Calculated properties

We ran DFT-r2SCAN on orthorhombic Ni$_2$C in Pnnm, no. 58 and found that its magnetic moment per atom is 0.00 Bohr magnetons per atom.